DFT results

formula  space group  theory  result
Ti3Si  Pmmn  r2SCAN meta-GGA  volume of the unit cell (8 atoms) 123.5 Å³
ReSSe  P-3m1  PBE+D3(BJ)  unit cell volume 107.5 Å³; number of formula units Z 2; volume per atom 17.92 Å³
CuAgZnGeS4  I-4  GAM  cell volume V 342.5 Å³; number of formula units Z 2
Cu2CoSe3  P-6m2  MACE-MPA-0 (machine-learned potential)  unit cell volume 237.1 Å³; number of formula units Z 2
CsCl-type LaMg  -  r2SCAN meta-GGA  cell volume V (2 atoms) 62.92 Å³; volume per atom 31.46 Å³
Na2AuAs  Cmcm  r2SCAN+rVV10  volume of the unit cell 351.5 Å³; number of formula units Z 4; volume per atom 21.97 Å³
RbLu2OF5  Pm  r2SCAN meta-GGA  volume of the unit cell 120.1 Å³; number of formula units Z 1
RbPb2I5  I4/mcm  GGA-PBEsol  unit cell volume (Z = 4) 1212 Å³
pseudowollastonite (CaSiO3)  C2/c  r2SCAN meta-GGA  unit-cell volume (Z = 24) 1583 Å³
Ru7Rh2  P-31m  MACE-MPA-0 (machine-learned potential)  cell volume V (9 atoms) 126.7 Å³; volume per atom 14.08 Å³
Mn2VPO7  Cm  PBE+U  unit cell volume 276.1 Å³; number of atoms in the cell 22
RbNa2H3  Immm  MACE-MPA-0 (machine-learned potential)  unit-cell volume 221.9 Å³; number of formula units Z 2
MgWO4  F-43m  HSE06 hybrid DFT  cell volume (24 atoms) 624.5 Å³
Cu2Al  Cmcm  MACE-MPA-0 (machine-learned potential)  volume of the conventional unit cell (12 atoms) 152.2 Å³
AgInGeS4  I-4  r2SCAN meta-GGA  unit cell volume 346.4 Å³; number of atoms in the cell 14
PdP2  C2/c  r2SCAN meta-GGA  volume of the conventional unit cell 201.9 Å³; number of formula units Z 4